Computed values

cubic perovskite LaScO3 (space group Pm-3m) by SevenNet-0 (machine-learned potential) => conventional cell volume (Z = 1) 67.77 Å³
SnMgSeTe (space group No. 187) by rev-vdW-DF2 => unit-cell volume 286.4 Å³, number of atoms in the cell 8
CuPd2CaSrGe3 (space group No. 1) by hybrid DFT (HSE06) => unit cell volume (16 atoms) 328.1 Å³
Ta4CdC2As (space group P-6m2) by DFT (r2SCAN) => unit-cell volume (8 atoms) 119.7 Å³, volume per atom 14.97 Å³
lutetium scandium oxide (Lu2Sc3O7) (space group No. 12) by DFT (r2SCAN) => unit-cell volume 276.5 Å³, number of atoms in the cell 24, volume per atom 11.52 Å³
Na-Hf-Pd compound NaHf3Pd5 (space group No. 129) by r2SCAN+rVV10 => unit cell volume 329.9 Å³, number of formula units Z 2
Ba-Ca compound Ba3Ca (space group No. 225) by PET-OMAD-S (machine-learned potential) => unit cell volume 845.8 Å³, number of formula units Z 4, volume per atom 52.86 Å³
Mg-Pd-Ga compound MgPd2Ga (space group No. 194) by MACE-MPA-0 (machine-learned potential) => unit cell volume 137.4 Å³, number of formula units Z 2, volume per atom 17.18 Å³